Calculated properties

Sr3TeS2 [Immm], Li on Sr's site, site 2a at 0 0 0 by r²SCAN+rVV10 with HSE06 band edges (remark: further charges may be stable) => trap level Et − Ev (0/-) 0.34 eV, trap depth Ec − Et (0/-) 2.31 eV
hexagonal BaAs [P-62m, #189] by r²SCAN => lattice thermal conductivity along the a axis at 300 K from the Boltzmann transport equation with r2SCAN 2.23 W/(m K), b-axis lattice thermal conductivity at 300 K from the Boltzmann transport equation with r2SCAN 2.23 W/(m K), r2SCAN BTE lattice thermal conductivity along c at 300 K 2.10 W/(m K), phonon mean-free-path at a normalised accumulated thermal conductivity of 0.5 at 300 K (Peierls–Boltzmann equation, r²SCAN) 21.1 nm, directionally averaged lattice thermal conductivity κl at 300 K for a monoisotopic composition (Peierls–Boltzmann equation, r2SCAN) 2.19 W/(m K), Γ_4ph/Γ_total of heat-carrying phonons at 300 K (r2SCAN, BTE) 7.6 %
La2RhSi2 [C2/m] by r²SCAN => g(EF) 0.79 per eV per atom
monoclinic Al2Y2Ge3 [C2/m, #12] by r²SCAN => interband ε2 at 3 eV 17, interband ε2 at 5 eV 11
Heusler TiMnCo2 [Fm-3m] by r²SCAN => free-carrier plasma energy without interband screening 3.76 eV, lowest plasmon energy ħω_pl 9.37 eV, fraction of incident sunlight absorbed by an opaque specimen 46 %, visible light transmittance of a 10 nm film 15 %, mean imaginary dielectric constant ε₂ due to interband transitions at wavelengths of 800 to 2500 nm 17
monoclinic PaLiCsTe4 [P2_1/m, #11] by r²SCAN+rVV10 => g(EF) 0.16 per eV per atom
orthorhombic Rb6Fr2Te3Se [Fmm2, #42] by PET-MAD-S 1.6 (machine-learned potential) => arithmetic mean of the Voigt and Reuss shear moduli 5.16 GPa, modulus of elasticity (Hill average) 13.59 GPa, maximum phonon frequency at Γ (simulation cell) 97.10 cm^-1, excess enthalpy over a mechanical mixture of P-4m2 FrRb3Te2 and P-4m2 FrRb3Se2 4.697 meV atom⁻¹, ν (Hill average) 0.318, polycrystalline longitudinal sound velocity 2.256 km/s
hexagonal Ga6Pt9Ca2 [P6/mmm, #191] by r²SCAN => volume-normalized absorption cross section of a small nanosphere in water (400–700 nm) 19 μm²/μm³, volume-normalized absorption cross section of a small nanosphere in water (700–1350 nm) 4.1 μm²/μm³